{"compound": "LiTi₃Nb(PO₄)₆", "space_group": "R3, No. 146", "method": "r²SCAN", "Vzz(Li) [×10²¹ V/m²]": 0.043, "EFG asymmetry parameter η at the Li site": 0.00, "size of the Li NMR quadrupolar coupling CQ [MHz]": 0.042, "max. NQR freq. (Li) [MHz]": 0.021, "Vzz(Nb) [×10²¹ V/m²]": -0.57, "EFG asymmetry parameter η at the Nb site": 0.00}
{"compound": "Mg₂CuIn₈", "space_group": "P4/mmm, No. 123", "method": "r²SCAN", "unscreened Drude ħω_p [eV]": 7.80, "lowest bulk plasmon energy [eV]": 11.49, "Q_LSP (−ε′/ε″) at 633 nm": 2.0, "solar-weighted absorptance of an optically thick sample [%]": 12, "visible light transmittance of a 10 nm film [%]": 14, "energy width ΔE of the hyperbolic window [eV]": 0.00}
{"compound": "ordered NiGe₀.₇₅Si₀.₂₅", "space_group": "Pm, No. 6", "method": "r²SCAN", "Ni 3d PDOS per atom integrated over occupied states": 8.9, "DOS-weighted average of E − EF over occupied Ni 3d states [eV]": -2.69, "Ge 4s PDOS per atom integrated over occupied states": 1.5, "DOS-weighted average of E − EF over occupied Ge 4s states [eV]": -9.26, "Ge 4p PDOS per atom integrated over occupied states": 2.9, "DOS-weighted average of E − EF over occupied Ge 4p states [eV]": -4.31}
{"compound": "Pd₇AgAs₂", "space_group": "I4/mmm, No. 139", "method": "r²SCAN", "ħω_p [eV]": 4.34, "square root of the mean-square Fermi velocity [×10⁵ m/s]": 5.18, "product of electrical resistivity ρ and carrier mean free path λ [×10⁻¹⁶ Ω m²]": 15.6, "ħω_p,min [eV]": 4.01, "max. plasma freq. [eV]": 4.95, "ρ × λ (best axis) [×10⁻¹⁶ Ω m²]": 13.1}
{"compound": "Y₆In₂GaP₃", "space_group": "C2/m, No. 12", "system": "biaxial ε∥ = +0.5%, (010) plane", "method": "GGA-PBEsol", "minimum optical phonon frequency ω_min at the Γ point (imaginary modes negative) [cm⁻¹]": 50.30}
{"compound": "V5Si3", "space_group": "I4/mcm", "system": "(110) surface, ending in 2 Si over 2 V", "method": "r²SCAN", "E_vac − EF [eV]": 4.80}
{"compound": "Ag₂Al₃", "space_group": "I4/mmm, No. 139", "system": "in the unit cell of Ru₂Al₃", "method": "TM", "electronic DOS in a window of about ±0.2 eV centered on the Fermi energy [states/eV per atom]": 0.418}
{"compound": "Ni₃AsS", "space_group": "Pmc2₁, No. 26", "method": "r²SCAN", "E_form [eV per atom]": -0.32}
{"compound": "chalcopyrite copper indium selenide", "system": "Te dopant on an In site, substitution level 1/8", "method": "BEEF-vdW", "remark": "doubtful: it includes the strain energy of another functional's geometry", "substitutional energy [eV]": 2.46}
{"compound": "SrTiSiO₅", "space_group": "C2/c, No. 15", "system": "excess electron self-trapped as a small polaron", "method": "r²SCAN", "self-trapping energy [eV]": 0.64, "level depth from the CBM (E_CBM − E) [eV]": 1.60, "energy cost of the lattice distortion [eV]": 0.96, "barrier height for site-to-site hopping [eV]": 0.17}
{"compound": "KNa₃Pt₂H₄", "space_group": "P-4m2, No. 115", "method": "GGA-PBEsol", "minimum optical phonon frequency ω_min at the Γ point (imaginary modes negative) [cm⁻¹]": 54.77}
{"compound": "Sc₂CdSe₄", "space_group": "I4₁/amd, No. 141", "system": "Pb dopant on a Sc site, substitution level 1/8", "method": "HSE", "substitutional energy [eV]": 4.69}
{"compound": "L12 Ni₃Si (111)/ilmenite-type CaSnO₃ (0001) stack", "method": "r²SCAN+rVV10", "remark": "this method failed a lab check: work of separation", "separation work [J/m2]": 0.56}
{"compound": "C₁₂H₈N₂O₄Zn", "space_group": "Fdd2, No. 43", "method": "r²SCAN+rVV10", "elastic constant C44 [GPa]": 3.6, "elastic constant C55 [GPa]": 22.5, "elastic constant C66 [GPa]": 7.4}
{"compound": "(ClF2)(BF4)", "space_group": "P21/c", "method": "r²SCAN+rVV10", "size of the Cl NMR quadrupolar coupling CQ [MHz]": 151, "max. NQR freq. (Cl) [MHz]": 76.2}
{"compound": "SrIn₈Bi₆", "space_group": "R-3, No. 148", "method": "r²SCAN+rVV10", "Vzz(Sr) [×10²¹ V/m²]": 1.27, "EFG asymmetry parameter η at the Sr site": 0.00, "size of the Sr NMR quadrupolar coupling CQ [MHz]": 9.36, "max. NQR freq. (Sr) [MHz]": 1.56, "Vzz(Bi) [×10²¹ V/m²]": -24.6, "EFG asymmetry parameter η at the Bi site": 0.18}
{"compound": "InGeS₃", "space_group": "C2/m, No. 12", "method": "HSE06 with spin–orbit coupling", "intrinsic Seebeck coefficient along the direction of highest electrical conductivity at 900 K [μV/K]": -649, "Seebeck coefficient S of the undoped material at 900 K along the axis of second-highest conductivity [μV/K]": -297, "Seebeck coefficient α without doping (third most conductive axis, T = 900 K) [μV/K]": -215}
{"compound": "In4TeSe2", "space_group": "Pnnm", "system": "temperature: 300", "method": "Boltzmann equation in r²SCAN+rVV10", "κl,avg (300 K, phonon BTE, r2SCAN) [W m⁻¹ K⁻¹]": 0.52, "lattice thermal conductivity along the least conductive direction at 300 K (BTE, r2SCAN) [W m⁻¹ K⁻¹]": 0.41, "κL,max/κL,min at 300 K (r2SCAN, BTE)": 1.71, "r2SCAN Boltzmann-equation mean phonon linewidth relative to frequency at 300 K [%]": 5.39, "coherence fraction κC/(κP + κC) at 300 K from r2SCAN BTE calculations [%]": 25.20}
{"compound": "MnCo₈", "space_group": "I4/mmm, No. 139", "method": "r²SCAN", "bulk modulus K [GPa]": 195}
{"compound": "SrAu9Zn2", "space_group": "I41/amd", "method": "r²SCAN", "interband contribution to ε2 at 0.5 eV": 162, "interband contribution to ε2 at 0.75 eV": 66, "interband contribution to ε2 at 1 eV": 42, "interband contribution to ε2 at 1.25 eV": 25, "interband contribution to ε2 at 1.5 eV": 16, "interband contribution to ε2 at 2 eV": 6.7}
{"compound": "CoMn₂S₄", "space_group": "C2/m, No. 12", "method": "r²SCAN", "mean vibrational wavenumber of the Co sublattice [cm⁻¹]": 119, "mean vibrational wavenumber of the Mn sublattice [cm⁻¹]": 180, "mean vibrational wavenumber of the S sublattice [cm⁻¹]": 227}
{"compound": "Be₂SnGeAs₄", "space_group": "I-4, No. 82", "method": "r²SCAN with spin–orbit coupling", "remark": "The undoped crystal's own electrons and holes change the coefficient by 10 μV/K or more up to 10¹⁸ per cm³ at 900 K, and the second set's often at heavier doping and lower temperature too. Those values hang on the gap, and on giving electrons and holes the same relaxation time. r2SCAN usually makes a gap too narrow. HSE06 gives these bands a gap of 1.19 eV", "electrical conductivity per relaxation time σ/τ of the undoped material at 600 K [×10¹⁸ per Ω m s]": 0.0014, "electrical conductivity per relaxation time σ/τ of the undoped material at 900 K [×10¹⁸ per Ω m s]": 0.044}
{"compound": "Ba2SrWO6", "space_group": "R-3", "system": "O vacancy", "method": "r²SCAN with HSE06 band edges", "remark": "further charges may be stable", "zero-phonon transition energy for hole capture by the q = +1 defect [eV]": 3.52, "structural relaxation energy after a defect of charge +1 captures a hole [eV]": 0.89, "average phonon energy ⟨ħω⟩ for hole trapping at a defect of charge +1 [meV]": 77, "Huang–Rhys factor (lower bound) for hole capture in the +1 charge state": 11.6, "crossing-point barrier for nonradiative multiphonon hole capture by the center in charge state +1 [eV]": 1.92, "PL band maximum ħω_max for radiative capture of a VBM hole in charge state +1 [eV]": 2.62}
{"compound": "Ti3NbPd", "space_group": "C2/m", "method": "r²SCAN", "ħω_p [eV]": 3.31, "square root of the mean-square Fermi velocity [×10⁵ m/s]": 2.47, "product of electrical resistivity ρ and carrier mean free path λ [×10⁻¹⁶ Ω m²]": 11.9, "ħω_p,min [eV]": 2.22, "max. plasma freq. [eV]": 4.43, "ρ × λ (best axis) [×10⁻¹⁶ Ω m²]": 6.89}
{"compound": "La2Rh4PtAs3", "space_group": "P-4m2", "method": "r²SCAN", "mean ε2 over 800–2500 nm (interband only, no Drude term)": 37}
{"compound": "ordered Cd₀.₅Zn₀.₅Te", "space_group": "I-42d, No. 122", "system": "Cd self-interstitial, optimal growth conditions for forming the defect", "method": "r²SCAN+rVV10 with HSE06 band edges", "remark": "further charges may be stable", "formation energy ΔEf with the Fermi level at the center of the bandgap [eV]": 1.78}
{"compound": "half-Heusler TaCoSn", "space_group": "F-43m", "method": "r²SCAN", "mass density [g/cm^3]": 11.48, "formation energy ΔEcp relative to the most competing phases [meV/atom]": -110, "cohesion energy [eV per atom]": 5.56}
{"compound": "wurtzite aluminium nitride", "method": "a model fitted to full electron-phonon transport (PBEsol, on bands fitted to HSE06's)", "maximum p-type power factor (direction-averaged, from a model fitted to full matrix elements) [μW/(cm K²)]": 18}
{"compound": "Fe3Ni", "space_group": "Immm", "method": "r²SCAN", "Fe 3d PDOS per atom integrated over occupied states": 6.7, "DOS-weighted average of E − EF over occupied Fe 3d states [eV]": -2.85, "Ni 3d PDOS per atom integrated over occupied states": 8.8, "DOS-weighted average of E − EF over occupied Ni 3d states [eV]": -2.88}
{"compound": "KCuPaS₃", "space_group": "Cmcm, No. 63", "method": "r²SCAN", "distance to the convex hull [meV/atom]": 0.0, "cohesion energy [eV per atom]": 4.87, "mass density [g/cm^3]": 4.88, "ΔHf (incl. SOC) [eV per atom]": -1.534}
{"compound": "C₁₃H₉N₅O₂", "space_group": "P-1, No. 2", "method": "r²SCAN+rVV10", "band gap pressure coefficient [meV/GPa]": -70.7, "calculated V(dE_g/dV) [eV]": 0.96, "calculated derivative of the smallest direct gap with respect to ln V [eV]": 1.14, "K [GPa]": 13.6}
{"compound": "PtIrGe₂", "space_group": "Pmc2₁, No. 26", "method": "GGA-PBEsol", "bulk modulus K [GPa]": 184}